According to PBE, Co<sub>6</sub>WTi (space group P-6m2, no. 187) has a volume of the unit cell (8 atoms) of 91.64 Å³.

According to PBE, CrAlO<sub>3</sub> (space group R-3, no. 148) has a cell volume V (hexagonal axes) of 278.7 Å³ and a number of atoms in the cell of 30.

At the r2SCAN level, BaSrO2 (space group Fd-3m) shows a cell volume of 1227 Å³, a number of formula units Z of 16 and a volume per atom of 19.17 Å³.

At the r2SCAN+rVV10 level, PtLa<sub>4</sub>O<sub>8</sub> (space group Cmmm, no. 65) shows a volume of the conventional unit cell of 372.1 Å³ and a number of atoms in the cell of 26.